DFT results

Task: estimate the r2SCAN result for MgAu5Ge (P4/mmm, No. 123).
Answer: absorptive part of the interband relative permittivity at 3 eV 7.7 and absorptive part of the interband relative permittivity at 5 eV 4.3

Q: What does r2SCAN give for Sc6SiS5 (C2/m, No. 12)?
A: The absorptive part of the interband relative permittivity at 0.5 eV is 33, the absorptive part of the interband relative permittivity at 0.75 eV is 9.0, the absorptive part of the interband relative permittivity at 1 eV is 3.7, the absorptive part of the interband relative permittivity at 1.25 eV is 2.3, the absorptive part of the interband relative permittivity at 1.5 eV is 1.8 and the absorptive part of the interband relative permittivity at 2 eV is 3.6.

Task: estimate the r2SCAN result for MgIn3Sn4 (P4/mmm, No. 123).
Answer: absorptive part of the interband relative permittivity at 0.5 eV 174, absorptive part of the interband relative permittivity at 0.75 eV 81, absorptive part of the interband relative permittivity at 1 eV 49, absorptive part of the interband relative permittivity at 1.25 eV 40, absorptive part of the interband relative permittivity at 1.5 eV 38 and absorptive part of the interband relative permittivity at 2 eV 22

Q: What does r2SCAN give for NiCu12Au3 (P4/mmm, No. 123)?
A: The absorptive part of the interband relative permittivity at 0.5 eV is 200, the absorptive part of the interband relative permittivity at 0.75 eV is 61, the absorptive part of the interband relative permittivity at 1 eV is 29, the absorptive part of the interband relative permittivity at 1.25 eV is 17, the absorptive part of the interband relative permittivity at 1.5 eV is 11 and the absorptive part of the interband relative permittivity at 2 eV is 11.

Q: What does r2SCAN give for Y6BiS4 (Cmcm, No. 63)?
A: The absorptive part of the interband relative permittivity at 3 eV is 5.2 and the absorptive part of the interband relative permittivity at 5 eV is 5.1.

Task: estimate the r2SCAN+rVV10 result for rock-salt HoTe (Fm-3m).
Answer: absorptive part of the interband relative permittivity at 0.5 eV 3.7, absorptive part of the interband relative permittivity at 0.75 eV 2.5, absorptive part of the interband relative permittivity at 1 eV 1.8, absorptive part of the interband relative permittivity at 1.25 eV 1.9, absorptive part of the interband relative permittivity at 1.5 eV 2.5 and absorptive part of the interband relative permittivity at 2 eV 3.0

Q: What does r2SCAN give for Mg4Ga2Bi (I-4m2, No. 119)?
A: The absorptive part of the interband relative permittivity at 3 eV is 16 and the absorptive part of the interband relative permittivity at 5 eV is 3.5.

Task: estimate the r2SCAN result for Ca6In5Sn (Cmmm).
Answer: absorptive part of the interband relative permittivity at 0.5 eV 39, absorptive part of the interband relative permittivity at 0.75 eV 25, absorptive part of the interband relative permittivity at 1 eV 22, absorptive part of the interband relative permittivity at 1.25 eV 23, absorptive part of the interband relative permittivity at 1.5 eV 20 and absorptive part of the interband relative permittivity at 2 eV 10

Task: estimate the r2SCAN result for Mg4IrZn2 (R-3m).
Answer: absorptive part of the interband relative permittivity at 0.5 eV 20, absorptive part of the interband relative permittivity at 0.75 eV 21, absorptive part of the interband relative permittivity at 1 eV 25, absorptive part of the interband relative permittivity at 1.25 eV 29, absorptive part of the interband relative permittivity at 1.5 eV 31 and absorptive part of the interband relative permittivity at 2 eV 27

Task: estimate the r2SCAN result for Ta5Nb5Mo2 (C2/m, No. 12).
Answer: absorptive part of the interband relative permittivity at 0.5 eV 93, absorptive part of the interband relative permittivity at 0.75 eV 35, absorptive part of the interband relative permittivity at 1 eV 17, absorptive part of the interband relative permittivity at 1.25 eV 14, absorptive part of the interband relative permittivity at 1.5 eV 15 and absorptive part of the interband relative permittivity at 2 eV 17

Task: estimate the r2SCAN result for Y5Ag4Al (P4/mmm, No. 123).
Answer: absorptive part of the interband relative permittivity at 0.5 eV 98, absorptive part of the interband relative permittivity at 0.75 eV 54, absorptive part of the interband relative permittivity at 1 eV 24, absorptive part of the interband relative permittivity at 1.25 eV 14, absorptive part of the interband relative permittivity at 1.5 eV 16 and absorptive part of the interband relative permittivity at 2 eV 13

Q: What does r2SCAN give for Co2AuGe4 (R-3m, No. 166)?
A: The absorptive part of the interband relative permittivity at 0.5 eV is 61, the absorptive part of the interband relative permittivity at 0.75 eV is 25, the absorptive part of the interband relative permittivity at 1 eV is 19, the absorptive part of the interband relative permittivity at 1.25 eV is 20, the absorptive part of the interband relative permittivity at 1.5 eV is 20 and the absorptive part of the interband relative permittivity at 2 eV is 17.

Q: What does r2SCAN give for SrCa2Rh (Cmcm, No. 63)?
A: The absorptive part of the interband relative permittivity at 0.5 eV is 38, the absorptive part of the interband relative permittivity at 0.75 eV is 32, the absorptive part of the interband relative permittivity at 1 eV is 29, the absorptive part of the interband relative permittivity at 1.25 eV is 21, the absorptive part of the interband relative permittivity at 1.5 eV is 16 and the absorptive part of the interband relative permittivity at 2 eV is 12.

Q: What does r2SCAN give for PrZn3 (Pnma, No. 62)?
A: The absorptive part of the interband relative permittivity at 0.5 eV is 55, the absorptive part of the interband relative permittivity at 0.75 eV is 49, the absorptive part of the interband relative permittivity at 1 eV is 44, the absorptive part of the interband relative permittivity at 1.25 eV is 31, the absorptive part of the interband relative permittivity at 1.5 eV is 24 and the absorptive part of the interband relative permittivity at 2 eV is 23.

Task: estimate the r2SCAN result for Sc3SiC (P4/mbm, No. 127).
Answer: absorptive part of the interband relative permittivity at 3 eV 14 and absorptive part of the interband relative permittivity at 5 eV 8.0

Task: estimate the r2SCAN result for CaAg2Ge (P4/nmm, No. 129).
Answer: absorptive part of the interband relative permittivity at 0.5 eV 5.1, absorptive part of the interband relative permittivity at 0.75 eV 10, absorptive part of the interband relative permittivity at 1 eV 11, absorptive part of the interband relative permittivity at 1.25 eV 18, absorptive part of the interband relative permittivity at 1.5 eV 31 and absorptive part of the interband relative permittivity at 2 eV 32